{"formula": "Nb₂CN", "sg": "R3̄m, no. 166", "xc": "MACE-MPA-0 (machine-learned potential)", "unit cell volume (hexagonal axes) [Å³]": 134.5, "number of formula units Z": 3}
{"formula": "B1 neptunium monosulfide", "xc": "DFT (PBEsol)", "unit cell volume [Å³]": 157.1, "number of formula units Z": 4, "volume per atom [Å³]": 19.63}
{"formula": "SnPd₂SbBi₂", "sg": "Cm, no. 8", "xc": "BEEF-vdW", "unit cell volume (12 atoms) [Å³]": 313.8}
{"formula": "LaNiAs", "sg": "I41md", "xc": "MACE-MPA-0 (machine-learned potential)", "unit cell volume (Z = 4) [Å³]": 247.9}
{"formula": "Ag16Cd8SnGe8S31", "sg": "P1", "xc": "r2SCANh", "unit cell volume (64 atoms) [Å³]": 1484}
{"formula": "GeSiCSn", "sg": "P3m1, no. 156", "xc": "MACE-MPA-0 (machine-learned potential)", "unit cell volume (4 atoms) [Å³]": 74.79}
{"formula": "Ti₂NbMg", "sg": "P4/mmm, no. 123", "xc": "SOGGA11", "unit cell volume (Z = 1) [Å³]": 77.83}
{"formula": "MgH₂F₄", "sg": "P2₁/c, no. 14", "xc": "r2SCAN+rVV10", "unit cell volume [Å³]": 127.4, "number of atoms in the cell": 14}
{"formula": "beta-calcium metal", "xc": "DFT (r2SCAN)", "unit cell volume [Å³]": 86.68, "number of atoms in the cell": 2}
{"formula": "2H-aluminum monophosphide", "xc": "MACE-MPA-0 (machine-learned potential)", "unit cell volume (Z = 2) [Å³]": 83.18, "volume per atom [Å³]": 20.80}
{"formula": "Ga5N2Sb2As", "sg": "C2", "xc": "MACE-MPA-0 (machine-learned potential)", "unit cell volume (20 atoms) [Å³]": 401.0, "volume per atom [Å³]": 20.05}
{"formula": "Sc₃AgO", "sg": "Imma, no. 74", "xc": "DFT (r2SCAN)", "unit cell volume (Z = 4) [Å³]": 338.0}
{"formula": "Cd₂SiO₄ (cadmium orthosilicate)", "sg": "I4/mmm, no. 139", "xc": "DFT (PBEsol)", "unit cell volume (14 atoms) [Å³]": 146.9, "volume per atom [Å³]": 10.50}
{"formula": "C12H16Cu3N16O2", "sg": "C2/m", "xc": "r2SCAN+rVV10", "unit cell volume [Å³]": 925.1, "number of formula units Z": 2}
{"formula": "InGaPAs", "sg": "P3m1, no. 156", "xc": "DFT (PBE)", "unit cell volume (4 atoms) [Å³]": 100.4}
{"formula": "Fe₅Ni", "sg": "P3̄m1, no. 164", "xc": "EAM (force field)", "unit cell volume (6 atoms) [Å³]": 70.02}
{"formula": "InAl₃Te₄", "sg": "P6₃mc, no. 186", "xc": "PBEsol+D3(BJ)", "unit cell volume [Å³]": 475.1, "number of atoms in the cell": 16}
{"formula": "InVO₄ (indium orthovanadate)", "sg": "Cmcm, no. 63", "xc": "DFT (r2SCAN)", "unit cell volume (Z = 4) [Å³]": 326.6}
{"formula": "Li4LaP2", "sg": "R-3m", "xc": "DFT (r2SCAN)", "unit cell volume (hexagonal axes) [Å³]": 358.5, "number of formula units Z": 3}
{"formula": "CaZn2Ge2", "sg": "I4/mmm", "xc": "DFT (r2SCAN)", "unit cell volume [Å³]": 191.8, "number of atoms in the cell": 10}
{"formula": "NaTl (sodium thallide)", "sg": "Fd3̄m, no. 227", "xc": "DFT (PBEsol)", "unit cell volume (16 atoms) [Å³]": 418.4}
{"formula": "MnFe₂Co", "sg": "Imm2, no. 44", "xc": "DFT (PBE)", "unit cell volume [Å³]": 91.20, "number of atoms in the cell": 8, "volume per atom [Å³]": 11.40}
{"formula": "Pd₂InHf", "sg": "Cmmm, no. 65", "xc": "SevenNet-0 (machine-learned potential)", "unit cell volume (8 atoms) [Å³]": 148.8}
{"formula": "Li₂BaSiSe₄", "sg": "I4̄2m, no. 121", "xc": "SG4", "unit cell volume (16 atoms) [Å³]": 388.0}